{"compound": "SiPMgOx glass (Si:P:Mg = 70:16:14)", "method": "r2SCAN+rVV10", "remark": "a learned potential made the glass", "average Born dynamical charge of magnesium [e]": 2.03, "average Born dynamical charge of oxygen [e]": -1.60, "average Born dynamical charge of phosphorus [e]": 3.40, "average Born dynamical charge of silicon [e]": 3.22}
{"compound": "Na2O-B2O3 glass (50 mol% B2O3, balance Na2O)", "method": "r2SCAN+rVV10", "remark": "a learned potential made the glass", "average Born dynamical charge of boron [e]": 1.84, "average Born dynamical charge of sodium [e]": 1.06, "average Born dynamical charge of oxygen [e]": -1.45}
{"compound": "LaHfOx glass (La:Hf = 54:46)", "method": "r2SCAN+rVV10", "remark": "a learned potential made the glass", "average Born dynamical charge of hafnium [e]": 4.74, "average Born dynamical charge of lanthanum [e]": 4.15, "average Born dynamical charge of oxygen [e]": -2.56}
{"compound": "Si0.5C0.5:H glass (24 at.% H, 2.109 g/cm3)", "method": "r2SCAN+rVV10", "remark": "a learned potential made the glass", "average Born dynamical charge of carbon [e]": -2.12, "average Born dynamical charge of hydrogen [e]": -0.32, "average Born dynamical charge of silicon [e]": 2.33}
{"compound": "AlSiOx glass (Al:Si = 75:25)", "method": "r2SCAN+rVV10", "remark": "a learned potential made the glass", "average Born dynamical charge of aluminum [e]": 2.79, "average Born dynamical charge of oxygen [e]": -1.78, "average Born dynamical charge of silicon [e]": 3.19}
{"compound": "SnMgOx glass (Sn:Mg = 76:24)", "method": "r2SCAN+rVV10", "remark": "a learned potential made the glass", "average Born dynamical charge of magnesium [e]": 2.16, "average Born dynamical charge of oxygen [e]": -2.03, "average Born dynamical charge of tin [e]": 4.02}
{"compound": "amorphous Ge27Te38Se35", "method": "r2SCAN+rVV10", "remark": "a learned potential made the glass", "average Born dynamical charge of germanium [e]": 2.29, "average Born dynamical charge of selenium [e]": -1.48, "average Born dynamical charge of tellurium [e]": -0.29}